Calculated properties

With r2SCAN, we obtain for the (150) surface plane of AlHf3C [Cmcm] a surface formation energy of 2.2 J m-2.
With r2SCAN, we obtain for the (010) surface of HfZr2FeCu2Al3 [Amm2] (ending in Zr over Cu) a surface formation energy of 2.0 J m-2.